* IrCuAl2 (Fm-3m): LDA volume of the conventional unit cell 208.5 Å³, number of atoms in the cell 16
* BeSc$_2$P$_2$S (P$\bar{6}$m2): PET-MAD-S 1.6+D3(BJ) (machine-learned potential) unit cell volume 125.9 Å³, number of formula units Z 1
* LiCuSn2Te2Se (R3m): HSE06 unit cell volume (hexagonal axes, 21 atoms) 544.1 Å³, volume per atom 25.91 Å³
* AlTaO2Se2 (Cmmm): PET-OMat-S (machine-learned potential) conventional cell volume 192.6 Å³, number of atoms in the cell 12
* As$_2$S$_2$Se (R3m): PBEsol+D3(BJ) unit cell volume (hexagonal axes) 295.3 Å³, number of formula units Z 3
* B19 MoRh (Pmma): r2SCAN unit-cell volume 57.92 Å³, number of formula units Z 2
* Ti$_5$Co (P4/mmm): PET-OMat-S (machine-learned potential) volume of the conventional unit cell (6 atoms) 94.92 Å³
* MgTaOs$_2$ (P4/mmm): r2SCAN volume of the unit cell 61.83 Å³, number of atoms in the cell 4
* MnGa$_2$As$_3$ (Imm2): r2SCAN unit-cell volume (Z = 2) 276.1 Å³, volume per atom 23.01 Å³
* ordered GaSb$_{0.5}$P$_{0.5}$ (P$\bar{4}$m2): PBE volume of the conventional unit cell 100.7 Å³, number of atoms in the cell 4
* PtPdTe$_2$S$_2$ (Pm): optB88-vdW unit cell volume 132.4 Å³, number of formula units Z 1
* PtPb4C4Sn (P3m1): PBEsol unit-cell volume (10 atoms) 191.1 Å³, volume per atom 19.11 Å³
* ScNb$_3$C$_2$P$_2$ (P3m1): PBEsol conventional cell volume (Z = 1) 108.9 Å³
* AuF3 (Cmcm): r²SCAN+rVV10 unit cell volume 292.8 Å³, number of atoms in the cell 16
* Co$_2$O$_3$ (Pbcn): r²SCAN+U unit cell volume (20 atoms) 164.4 Å³
* C$_{14}$H$_{10}$ClN$_3$O$_4$ (P$\bar{1}$): r²SCAN+rVV10 unit-cell volume 630.4 Å³, number of atoms in the cell 64
* Co$_2$Pt$_3$Ni$_3$ (Pm): PET-OMat-S (machine-learned potential) conventional cell volume (8 atoms) 102.3 Å³
* Zr$_2$Bi (I4/mmm): r2SCAN cell volume (Z = 4) 286.2 Å³, volume per atom 23.85 Å³
* ZrNbAl$_2$ (P4/mmm): r2SCAN volume of the unit cell 71.64 Å³, number of atoms in the cell 4
* VRe$_8$ (I4/mmm): r²SCAN+SOC cell volume V (18 atoms) 263.3 Å³
* Pt$_7$NiGe$_4$ (C2/m): SevenNet-l3i5 (machine-learned potential) unit cell volume (24 atoms) 369.4 Å³
* rock-salt PbTe (Fm-3m): r²SCAN+rVV10 cell volume V (Z = 4) 274.4 Å³
* HfNbSi2C4 (P3m1): rMS-RPBEl conventional cell volume (Z = 1) 102.2 Å³, volume per atom 12.77 Å³
* AlCrVO7 (P1): r²SCAN+U unit cell volume (10 atoms) 177.9 Å³, volume per atom 17.79 Å³
* Pt$_2$AuCu (P4/mmm): r2SCAN unit-cell volume (Z = 1) 59.94 Å³, volume per atom 14.99 Å³
* RuIr$_2$Co$_2$ (I4/mmm): PBEsol unit cell volume (Z = 2) 125.4 Å³
* BaCuIn (C2/m): r2SCAN cell volume 339.8 Å³, number of atoms in the cell 12
* KInS$_2$ (R$\bar{3}$m): PET-OMat-S (machine-learned potential) volume of the unit cell (hexagonal axes, Z = 3) 295.9 Å³
* NaLiMgSe$_2$ (P3m1): PBEsol+D3(BJ) unit cell volume 104.3 Å³, number of formula units Z 1
* TaZn$_2$ (P6$_3$/mmc): PET-OMat-S (machine-learned potential) unit cell volume 180.2 Å³, number of atoms in the cell 12
* CaCo$_2$Si$_2$N (I4/mmm): PET-OMat-S (machine-learned potential) volume of the conventional unit cell (12 atoms) 165.7 Å³
* Mg$_{12}$IrIn$_6$ (R$\bar{3}$): r2SCAN unit cell volume (hexagonal axes, Z = 3) 1243 Å³